Simulation summary

crystal; space group; system; method; remark; result
MgInSb; Pnma; -; r2SCAN+rVV10; -; "phonon contribution to the Helmholtz free energy (T = 50 K) 20 meV atom⁻¹; phonon contribution to the Helmholtz free energy (T = 100 K) 12 meV atom⁻¹; phonon contribution to the Helmholtz free energy (T = 200 K) -17 meV atom⁻¹; phonon contribution to the Helmholtz free energy (T = 298 K) -58 meV atom⁻¹; phonon contribution to the Helmholtz free energy (T = 600 K) -228 meV atom⁻¹; phonon contribution to the Helmholtz free energy (T = 1000 K) -513 meV atom⁻¹"
Al2CoHf; P4/mmm; Zr_Hf, 1 in every 8 substituted; r2SCAN+rVV10; -; "electronic DOS in a window of about ±0.4 eV centered on the Fermi energy 0.505 states/eV per atom; highest spin moment of any atom 0.851 μ_B"
ZrTiMo14; Cmmm; -; r2SCAN meta-GGA; -; "EFG V_zz (Ti) -0.36 ×10²¹ V/m²; EFG asymmetry parameter η at the Ti site 0.77; absolute value of the nuclear quadrupole coupling constant of titanium 2.15 MHz; highest-frequency Ti NQR line 0.431 MHz"
BeLi2Ge; Imm2; -; SevenNet-l3i5 (machine-learned potential); -; "polycrystalline longitudinal sound velocity 6.060 km/s; v_t (polycrystal) 3.151 km/s; Debye temperature derived from elastic moduli 449.7 K"
cubic YZn(110) on tetragonal Ba2Nb5O9(001); -; -; r2SCAN+rVV10; -; "interfacial work of separation 1.87 J/m2; d_min (film–substrate) 2.28 Å; ΔΦ (YZn relative to Ba2Nb5O9) 0.658 eV"
interface between TaGe2 and Cd2SeTe(110); -; -; r2SCAN with HSE06 band edges; "this method failed a lab check: a barrier's change between two contacts on one III–V crystal; this method failed a lab check: a barrier's change between two nitrides or other such compounds on Si or Ge"; "electron barrier height 0.06 eV; hole barrier height 1.04 eV"
ordered AgIn0.5Al0.5Se2; I-4; -; r2SCAN meta-GGA; -; mean atomic volume 26 Å³ per atom
BiCeK2S4; P2/m; -; r2SCAN+rVV10 shifted to the HSE06 gap; -; "n(589 nm, E ⊥ ab) 2.17; a-axis refractive index at 589 nm 2.33; index of refraction for b-polarized light (589 nm) 2.36"
Cu2Ag2TeO6; C2/m; -; r2SCAN meta-GGA; -; "phonon cutoff frequency 654 cm-1; DOS-weighted average phonon frequency ω_av 318 cm-1; equivalent Debye temperature for the first phonon frequency moment 610 K; width of the widest forbidden frequency range between phonon bands 10 cm-1; zero-point energy 59.2 meV atom⁻¹; specific isochoric heat capacity c_v at T = 298 K 0.384 J g⁻¹ K⁻¹"
Ba6BiP3; P21/m; -; r2SCAN+rVV10; without LO-TO splitting; top zone-centre optical mode 242 cm-1
Y2C3N6; R-3c; O_N, Δμ from equilibrium with the host's decomposition products; r2SCAN with HSE06 band edges; -; defect formation energy with E_F halfway between the VBM and CBM 2.56 eV
BiIr2Zr2Sb; Pm; -; r2SCAN meta-GGA; -; "energy above hull (E_hull) 1 meV atom⁻¹; atomisation energy per atom 6.02 eV/atom; crystallographic density D_x 11.44 g/cc; formation energy E_f calculated with spin–orbit coupling (SOC) -0.909 eV/atom"